Calculated properties

Crystal; Space group; Functional; Result
AgCd₂GaPo₄; Pmn2₁, #31; r2SCAN meta-GGA; cell volume (16 atoms) 580.0 Å³
NbS; I4₁md, #109; r2SCAN meta-GGA; volume of the unit cell (8 atoms) 124.7 Å³
NbMoSe₃Te; P3m1, #156; r2SCAN+D3(BJ); "conventional cell volume 134.4 Å³; number of atoms in the cell 6"
ScPt₆Ag; P4/mmm, #123; MACE-MPA-0 (machine-learned potential); "cell volume 129.0 Å³; number of formula units Z 1"